{"compound": "orthorhombic Ru2Ge3", "space_group": "Pbcn", "system": "holes", "method": "HSE06 hybrid DFT", "highest power factor over relaxation time (300 K) [×10¹⁰ W/(m K² s)]": 2.3, "highest power factor over relaxation time (600 K) [×10¹⁰ W/(m K² s)]": 6.4, "highest power factor over relaxation time (900 K) [×10¹⁰ W/(m K² s)]": 11}
{"compound": "Ba2CaSnSe4", "space_group": "P2/m", "system": "electrons", "method": "HSE06 with spin–orbit coupling", "highest power factor over relaxation time (300 K) [×10¹⁰ W/(m K² s)]": 12, "highest power factor over relaxation time (600 K) [×10¹⁰ W/(m K² s)]": 37, "highest power factor over relaxation time (900 K) [×10¹⁰ W/(m K² s)]": 64}